Computed values

r²SCAN+rVV10 gives amorphous As25Se60Te15 (remark: a learned potential made the glass; this method failed its lab check; its conductivities tend to be low) a Allen-Feldman thermal conductivity at 300 K of 0.144 W/(m K) and a thermal diffusivity at 300 K of 0.110 mm²/s. r²SCAN+rVV10 gives amorphous silicon-nitrogen (70 at.% Si and 30 at.% N, mass density 2.607 g cm⁻³) (remark: a learned potential made the glass; this method failed its lab check; its conductivities tend to be low) a Allen-Feldman thermal conductivity at 300 K of 0.871 W/(m K) and a thermal diffusivity at 300 K of 0.467 mm²/s. r²SCAN+rVV10 predicts that a-Si–B (43 at.% Si and 57 at.% B, mass density 2.421 g cm⁻³) (remark: a learned potential made the glass; this method failed its lab check; its conductivities tend to be low) has a Allen-Feldman thermal conductivity at 300 K of 0.808 W/(m K) and a thermal diffusivity at 300 K of 0.376 mm²/s. r²SCAN+rVV10 gives a-In0.39Zn0.36Sn0.25O1.45 (remark: a learned potential made the glass; this method failed its lab check; its conductivities tend to be low) a Allen-Feldman thermal conductivity at 300 K of 0.800 W/(m K) and a thermal diffusivity at 300 K of 0.312 mm²/s. r²SCAN+rVV10 predicts that a-Ge0.11Te0.89 (remark: a learned potential made the glass; this method failed its lab check; its conductivities tend to be low) has a Allen-Feldman thermal conductivity at 300 K of 0.137 W/(m K) and a thermal diffusivity at 300 K of 0.122 mm²/s. r²SCAN+rVV10 gives a-Si0.7Ge0.3O2 (remark: a learned potential made the glass; the cells have voids; this method failed its lab check; its conductivities tend to be low) a Allen-Feldman thermal conductivity at 300 K of 0.781 W/(m K) and a thermal diffusivity at 300 K of 0.452 mm²/s. r²SCAN+rVV10 predicts that a-Ge0.39Sb0.19Te0.22Se0.2 (remark: a learned potential made the glass; this method failed its lab check; its conductivities tend to be low) has a Allen-Feldman thermal conductivity at 300 K of 0.170 W/(m K) and a thermal diffusivity at 300 K of 0.126 mm²/s. r²SCAN+rVV10 gives a-In0.41Sn0.36Ga0.23O1.68 (remark: a learned potential made the glass; this method failed its lab check; its conductivities tend to be low) a Allen-Feldman thermal conductivity at 300 K of 0.783 W/(m K) and a thermal diffusivity at 300 K of 0.315 mm²/s. r²SCAN+rVV10 predicts that a-C-Si-H (36 at.% Si and 12 at.% H, balance C, mass density 2.365 g cm⁻³) (remark: a learned potential made the glass; this method failed its lab check; its conductivities tend to be low) has a Allen-Feldman thermal conductivity at 300 K of 1.05 W/(m K) and a thermal diffusivity at 300 K of 0.552 mm²/s.